We ran r²SCAN on N_(Ge,Si) at the CoSi₂(001)/Si₀.₅Ge₀.₅(001) interface (at a coverage of 1.62 × 10¹⁴ atoms cm⁻²) (remark: another sort of site lies lower; an idealized interface; this method failed its lab check) and found that its Δφ_Bn, doped minus clean interface is 0.02 eV.
When C54-TiSi₂(311)/Si(111) interface with Co substituted for Ti (at a coverage of 1.3 × 10¹⁴ atoms cm⁻²) is calculated with r²SCAN (remark: another sort of site lies lower; an idealized interface; this method failed its lab check), the Δφ_Bn, doped minus clean interface is 0.05 eV.
When Pd(001)/GaN(0001) interface with Ge on the Ga site (at a coverage of 1.42 × 10¹⁴ atoms cm⁻²) is calculated with r²SCAN (remark: a lone dopant may differ; an idealized interface; this method failed its lab check on Si and Ge), the Δφ_Bn, doped minus clean interface is -0.07 eV.